DFT results

[r2SCAN+rVV10] C14 Laves phase TaFe₂: volume = 13 Å³/atom